Calculated properties

Calculations on In₂S₂Br (#12) with r2SCAN, averaged at 300 K yield an average hole effective mass of 2.22 m₀.

With r2SCAN+D4, averaged at 300 K, we obtain for Ge₂Cl (#164) an average hole effective mass of 0.47 m₀.

Calculations on ScNaSe₂ (#166) with a calculation of effective masses (r2SCAN on HSE06+D3's structure, without spin-orbit coupling) yield an average hole effective mass of 0.56 m₀, an electron density-of-states effective mass of 1.77 m₀, a smallest principal value of the conduction-band effective mass tensor of 0.55 m₀, a maximum directional electron effective mass of 0.96 m₀, an energy separation to the next conduction band at the CBM of 1.73 eV and a hole density-of-states effective mass of 1.20 m₀.

Calculations on K2LuScS4 (P2/c) with a calculation of effective masses (r2SCAN on HSE06's structure, without spin-orbit coupling) yield an average hole effective mass of 0.79 m₀, an electron density-of-states effective mass of 1.44 m₀, a smallest principal value of the conduction-band effective mass tensor of 0.58 m₀, a maximum directional electron effective mass of 1.05 m₀, an energy separation to the next conduction band at the CBM of 0.72 eV and a hole density-of-states effective mass of 1.59 m₀.

Calculations on ordered Sn₀.₇₅Si₀.₂₅O₂ (#65) with a calculation of effective masses (r2SCAN on HSE06's structure, without spin-orbit coupling) yield an average hole effective mass of 1.74 m₀, an electron density-of-states effective mass of 0.26 m₀, a smallest principal value of the conduction-band effective mass tensor of 0.23 m₀, a maximum directional electron effective mass of 0.29 m₀, an energy separation to the next conduction band at the CBM of 3.61 eV and a hole density-of-states effective mass of 1.67 m₀.

With r2SCAN+rVV10, averaged at 300 K, we obtain for KBiS2 (R-3m) an average hole effective mass of 1.70 m₀.

Calculations on SnPb₃Se₃I₂ (#156) with r2SCAN+rVV10, averaged at 300 K yield an average hole effective mass of 0.25 m₀.

With r2SCAN, averaged at 300 K, we obtain for RhTeCl (C2/m) an average hole effective mass of 1.34 m₀.

With r2SCAN+U+rVV10, averaged at 300 K, we obtain for CrInO₃ (#148) an average hole effective mass of 2.35 m₀.

With r2SCAN, averaged at 300 K, we obtain for half-Heusler CoHfSb an average hole effective mass of 1.21 m₀.

With r2SCAN, averaged at 300 K, we obtain for Cd₃B₂O₆ (#12) an average hole effective mass of 1.95 m₀.

Calculations on GaCrO3 (R3c) with r2SCAN+U, averaged at 300 K yield an average hole effective mass of 3.02 m₀.

Calculations on MnMgBr₆ (#148) with r2SCAN+rVV10, averaged at 300 K yield an average hole effective mass of 1.14 m₀.

Calculations on CuBa₂LiH₆ (#225) with a calculation of effective masses (r2SCAN on HSE06's structure, without spin-orbit coupling) yield an average hole effective mass of 0.33 m₀, an electron density-of-states effective mass of 0.52 m₀, a smallest principal value of the conduction-band effective mass tensor of 0.50 m₀, a maximum directional electron effective mass of 0.50 m₀, an energy separation to the next conduction band at the CBM of 3.15 eV and a hole density-of-states effective mass of 0.68 m₀.

Calculations on SnGe2O6 (C2/m) with a calculation of effective masses (r2SCAN on HSE06's structure, without spin-orbit coupling) yield an average hole effective mass of 3.32 m₀, an electron density-of-states effective mass of 0.28 m₀, a smallest principal value of the conduction-band effective mass tensor of 0.24 m₀, a maximum directional electron effective mass of 0.34 m₀, an energy separation to the next conduction band at the CBM of 2.95 eV and a hole density-of-states effective mass of 3.87 m₀.

With a calculation of effective masses (r2SCAN on HSE06's structure, without spin-orbit coupling), we obtain for ZnMg₂As₂ (#156) an average hole effective mass of 0.38 m₀, an electron density-of-states effective mass of 0.83 m₀, a smallest principal value of the conduction-band effective mass tensor of 0.23 m₀, a maximum directional electron effective mass of 0.23 m₀, an energy separation to the next conduction band at the CBM of 1.42 eV and a hole density-of-states effective mass of 0.67 m₀.

With r2SCAN+rVV10, averaged at 300 K, we obtain for Ca3SnS4 (R3m) an average hole effective mass of 0.05 m₀.

With a calculation of effective masses (r2SCAN on HSE06+D3's structure, without spin-orbit coupling), we obtain for NbRbOCl₄ (#5) an average hole effective mass of 3.86 m₀, an electron density-of-states effective mass of 3.23 m₀, a smallest principal value of the conduction-band effective mass tensor of 1.14 m₀, a maximum directional electron effective mass of 9.99 m₀, an energy separation to the next conduction band at the CBM of 0.83 eV and a hole density-of-states effective mass of 11.56 m₀.

With r2SCAN+rVV10, averaged at 300 K, we obtain for zinc-blende MnTe an average hole effective mass of 3.76 m₀. In experiments on MnTe (hexagonal, P63/mmc), the hole mass is 0.47 m_e (5e+19 carriers per cm³, 77 to 240 K, p-type, from thermopower).

With a calculation of effective masses (r2SCAN on HSE06's structure, without spin-orbit coupling), we obtain for hexagonal GaInO₃ an average hole effective mass of 2.64 m₀, an electron density-of-states effective mass of 0.23 m₀, a smallest principal value of the conduction-band effective mass tensor of 0.22 m₀, a maximum directional electron effective mass of 0.24 m₀, an energy separation to the next conduction band at the CBM of 2.34 eV and a hole density-of-states effective mass of 7.90 m₀.

Calculations on PbLi₂O₃ (#15) with r2SCAN, averaged at 300 K yield an average hole effective mass of 1.641 m₀.

With r2SCAN+rVV10, averaged at 300 K, we obtain for SnAlCaH (#156) an average hole effective mass of 0.23 m₀.

With r2SCAN+rVV10, averaged at 300 K, we obtain for BiTeI (P3m1) an average hole effective mass of 0.80 m₀.

With r2SCAN+rVV10, averaged at 300 K, we obtain for NbSbO₄Cl₂ (#6) an average hole effective mass of 1.76 m₀.